1. Na2S in P63/mmc: r²SCAN+rVV10 conventional cell volume (Z = 2) 118.5 Å³, volume per atom 19.75 Å³
2. La5Mg24 in #217: r2SCAN cell volume V (58 atoms) 1517 Å³, volume per atom 26.15 Å³
3. GaAl6SbAs6 in #8: AM05 unit cell volume 675.5 Å³, number of atoms in the cell 28
4. PbHg2ZnTe4 in #160: HSE06 volume of the unit cell (hexagonal axes) 873.3 Å³, number of formula units Z 3
5. TaIrSi in #216: PBEsol volume of the conventional unit cell 205.0 Å³, number of atoms in the cell 12
6. LuNbO4 in #216: WC unit cell volume (Z = 4) 739.7 Å³
7. Rb4Sc14Se14S7 in C2/m: r2SCAN volume of the conventional unit cell 1987 Å³, number of atoms in the cell 78
8. SrCa3Pt2Pd in #160: PET-OMat-S (machine-learned potential) unit cell volume (hexagonal axes) 537.7 Å³, number of formula units Z 3, volume per atom 25.60 Å³
9. Sn2SeTe in #166: PET-OMAD-S (machine-learned potential) volume of the unit cell (hexagonal axes) 343.0 Å³, number of formula units Z 3
10. NiPdGe in P-62m: r2SCAN unit cell volume (Z = 3) 120.3 Å³
11. SrAuAs in P63/mmc: optPBE-vdW volume of the conventional unit cell 153.4 Å³, number of atoms in the cell 6
12. CsGeBrCl2 in #33: r2SCAN volume of the unit cell (20 atoms) 708.0 Å³